* P63/mmc Co(10-10) on Pm-3m FeCo(110): r2SCAN+rVV10 work of separation W_sep 4.66 J m-2, shortest film–substrate distance 2.26 Å, CPD -0.16 eV
* GdScO₃ (001) [Pnma]/NaCl (110) [Fm3̄m] interface, fit 3: r2SCAN+rVV10 work of separation W_sep 1.01 J m-2, shortest film–substrate distance 2.34 Å, interface dipole potential step ΔV 0.701 eV
* Ag (111)–zabuyelite-structured Li₂CO₃ (001) interface: r2SCAN+rVV10 (remark: this method failed a lab check: a work of adhesion's change between two substrates) work of separation W_sep 0.41 J m-2, metal–substrate work of adhesion Wa (not exceeding 2σ_metal) 0.41 J m-2, wetting angle θ 132 °
* MoTe₂ (001) [P2₁/m]/Ag₃PS₄ (110) [Pmn2₁] interface: r2SCAN+rVV10 (remark: this method failed a lab check: work of separation) work of separation W_sep 0.318 J m-2
* ZrRu (100) [Pm3̄m]/HfO₂ (001) [P4₂/nmc] interface: r2SCAN+rVV10 (remark: this method failed a lab check: work of separation) work of separation W_sep 2.42 J m-2
* TiAl (101)–Ti-terminated 312 MAX-structured Ti₃SiC₂ (0001) interface: r2SCAN+rVV10 (remark: this method failed its lab check) work of separation W_sep 4.04 J m-2, metal–substrate work of adhesion Wa (not exceeding 2σ_metal) 4.04 J m-2, wetting angle θ 14 °
* I4/mmm In(101) on P63/mmc Ru2B3(10-12), fit 4: r2SCAN+rVV10 work of separation W_sep 2.41 J m-2, shortest film–substrate distance 2.41 Å, CPD -1.03 eV
* CaAl₄O₇ (110) [C2/c]/ZrO₂ (110) [P2₁/c] interface: r2SCAN+rVV10 work of separation W_sep 2.49 J m-2, shortest film–substrate distance 1.72 Å, interface dipole potential step ΔV -0.20 eV
* ZrN (100) [Fm3̄m]/YSi₂ (001) [I4₁/amd] interface: r2SCAN+rVV10 work of separation W_sep 1.91 J m-2, shortest film–substrate distance 2.21 Å, CPD -2.45 eV
* Fm-3m HfC(100) on Fdd2 Sr3P4(110): r2SCAN+rVV10 (remark: this method failed a lab check: work of separation) work of separation W_sep 1.00 J m-2
* Fm-3m NaCl(100) on P42/ncm AuBr(001): r2SCAN+rVV10 work of separation W_sep 0.163 J m-2, shortest film–substrate distance 3.39 Å, interface dipole potential step ΔV 0.181 eV
* LaNi₂ (111) [Fd3̄m]/BN (0001) [P6₃/mmc] interface: r2SCAN+rVV10 (remark: this method failed a lab check: work of separation) work of separation W_sep 0.61 J m-2
* Fe (110)–tungsten carbide-structured MoC (101̄0) interface: r2SCAN+rVV10 work of separation W_sep 5.69 J m-2, metal–substrate work of adhesion Wa (not exceeding 2σ_metal) 5.68 J m-2, wetting angle θ 0 °, interfacial distance 1.60 Å
* Hf₂Si (001) [I4/mcm]/AlP (110) [F4̄3m] interface: r2SCAN+rVV10 (remark: this method failed a lab check: work of separation) work of separation W_sep 2.71 J m-2
* PbS (100) [Fm3̄m]/BiInO₃ (110) [Pna2₁] interface: r2SCAN+rVV10 work of separation W_sep 0.606 J m-2, shortest film–substrate distance 2.39 Å, interface dipole potential step ΔV 0.308 eV
* Al (110) [Fm3̄m]/Mo₃Al₂C (110) [P4₁32] interface: r2SCAN+rVV10 work of separation W_sep 3.29 J m-2, shortest film–substrate distance 2.57 Å, CPD -0.0300 eV
* TaO₂ (100) [P4₂/mnm]/Cu₂CdGeSe₄ (103) [I4̄2m] interface: r2SCAN+rVV10 (remark: this method failed a lab check: work of separation) work of separation W_sep 0.80 J m-2
* Cu (100) [Fm3̄m]/Na₂HgO₂ (001) [I4/mmm] interface: r2SCAN+rVV10 (remark: this method failed a lab check: work of separation) work of separation W_sep 0.469 J m-2
* SrSiO₃ (101̄) [C2/c]/CdS (112̄0) [P6₃mc] interface: r2SCAN+rVV10 work of separation W_sep 0.60 J m-2, shortest film–substrate distance 2.20 Å, interface dipole potential step ΔV -0.86 eV
* YPt₂ (100) [Fd3̄m]/Ni (100) [Fm3̄m] interface: r2SCAN+rVV10 work of separation W_sep 3.63 J m-2, shortest film–substrate distance 2.48 Å, CPD -0.625 eV
* I4/mmm VNi3(112) on P63/mmc Be(0001): r2SCAN+rVV10 work of separation W_sep 4.54 J m-2, shortest film–substrate distance 2.07 Å, CPD -0.22 eV
* HfRu (100) [Pm3̄m]/Cr₂AlC (0001) [P6₃/mmc] interface: r2SCAN+rVV10 work of separation W_sep 4.72 J m-2, shortest film–substrate distance 2.36 Å, CPD -0.54 eV
* As (0001) [R3̄m]/TaRu (101) [P4/mmm] interface: r2SCAN+rVV10 work of separation W_sep 2.12 J m-2, shortest film–substrate distance 2.42 Å, CPD -0.21 eV
* FePt (001) [P4/mmm]/La₂O₂S (011̄1) [P3̄m1] interface: r2SCAN+rVV10 (remark: this method failed a lab check: work of separation) work of separation W_sep 1.35 J m-2